Simulation summary

InGa3Al2As2Sb4 (space group P1) was studied in DFT-PBEsol, where its unit cell volume (12 atoms) equals 331.2 Å³. ordered Ga0.5Al0.5As (space group Pmn21) was studied in MACE-MPA-0+D3(BJ) (machine-learned potential), where its cell volume V equals 182.5 Å³ and its number of atoms in the cell equals 8. Within r2SCAN+D3(BJ), Sc5Au (space group C2/m) is found to have a volume of the unit cell of 269.3 Å³ and a number of atoms in the cell of 12. Within optB86b-vdW, MgAl2Te4 (space group R-3m) is found to have a unit cell volume (hexagonal axes, Z = 3) of 650.6 Å³ and a volume per atom of 30.98 Å³. MnFe3Pt4Ni5 (space group Cm) was studied in DFT-r2SCAN, where its volume of the conventional unit cell (26 atoms) equals 333.0 Å³. AuIn15O24 (space group C2) was studied in DFT-HSE06, where its cell volume V equals 1048 Å³ and its number of formula units Z equals 2. Within DFT-r2SCAN, SnGe2Si7C2 (space group Cm) is found to have a unit cell volume of 424.3 Å³ and a number of formula units Z of 2. Within PET-OMat-S (machine-learned potential), CoNi2Si6 (space group Cmcm) is found to have a cell volume V (Z = 4) of 469.5 Å³. Within DFT-r2SCAN, Mg2NiCuGa4 (space group Amm2) is found to have a cell volume V (Z = 2) of 248.5 Å³. Within DFT-HSE06, Y4BS3 (space group Cmmm) is found to have a cell volume V of 332.6 Å³ and a number of formula units Z of 2. Ti4MnMoNi2 (space group P4/mmm) was studied in OFR2, where its cell volume (Z = 1) equals 109.6 Å³. Within r2SCAN+U, CuScO3 (space group Pnma) is found to have a cell volume (Z = 4) of 196.0 Å³. Within DFT-PBE, Heusler Co2MnGa (space group Fm-3m) is found to have a unit-cell volume (16 atoms) of 186.4 Å³. Within DFT-PBEsol, Al3P2Sb (space group Imm2) is found to have a volume of the conventional unit cell (Z = 2) of 275.9 Å³. Within r2SCAN+rVV10, Cu2Se (copper(I) selenide) (space group P43212) is found to have a unit cell volume of 192.8 Å³ and a number of formula units Z of 4. Within DFT (LDA), Mg3SeTe2 (space group I-4m2) is found to have a cell volume (12 atoms) of 362.2 Å³. CaNi2Si (space group P63/mmc) was studied in SevenNet-l3i5 (machine-learned potential), where its volume of the conventional unit cell (Z = 2) equals 134.7 Å³ and its volume per atom equals 16.83 Å³. Within DFT-r2SCAN, CaCuGaGe2 (space group I-4m2) is found to have a volume of the unit cell of 187.1 Å³ and a number of formula units Z of 2. Within DFT-PBE, ordered ZnS0.5Se0.5 (space group P63mc) is found to have a conventional cell volume (8 atoms) of 175.0 Å³. PuGa3 (space group Pm-3m) was studied in DFT-r2SCAN, where its conventional cell volume (Z = 1) equals 76.70 Å³ and its volume per atom equals 19.18 Å³. Within r2SCAN+U, Ca2MnTaO6 (space group P21/m) is found to have a cell volume V (Z = 2) of 235.8 Å³. Within rigid-ion Morse (force field), Ca2ZrSnO6 (space group I4/m) is found to have a volume of the conventional unit cell (20 atoms) of 258.9 Å³. Within DFT-PBE, Fe2TiO5 (ferric titanate) (space group Cmcm) is found to have a volume of the unit cell of 370.2 Å³ and a number of formula units Z of 4. Within r2SCAN+rVV10, TiO(NO3)2 (titanyl nitrate) (space group Pnma) is found to have a unit cell volume of 464.8 Å³ and a number of atoms in the cell of 40. Within DFT-r2SCAN, KCu3S2 (space group C2/m) is found to have a unit cell volume (12 atoms) of 226.7 Å³ and a volume per atom of 18.89 Å³. Within DFT-PBE, Ni3Pt5GeSi7 (space group Pm) is found to have a conventional cell volume of 231.0 Å³ and a number of formula units Z of 1. RbSb (space group P212121) was studied in DFT-HSE06, where its unit cell volume equals 701.3 Å³, its number of formula units Z equals 8 and its volume per atom equals 43.83 Å³. In2AsSb (space group P-4m2) was studied in PET-OMAD-S+D3(BJ) (machine-learned potential), where its volume of the conventional unit cell equals 121.1 Å³, its number of formula units Z equals 1 and its volume per atom equals 30.27 Å³. Ac2NOCl (space group I-4m2) was studied in DFT (LDA), where its unit cell volume equals 221.9 Å³ and its number of atoms in the cell equals 10. La2NiCuGe2 (space group P-6m2) was studied in DFT-r2SCAN, where its unit-cell volume (6 atoms) equals 130.0 Å³ and its volume per atom equals 21.67 Å³. Within r2SCAN+rVV10, Co2TeO6 (space group P42/mnm) is found to have a volume of the conventional unit cell of 170.6 Å³ and a number of atoms in the cell of 18. Within optB86b-vdW, LuThO3I (space group P4/nmm) is found to have a unit-cell volume of 224.9 Å³ and a number of atoms in the cell of 12.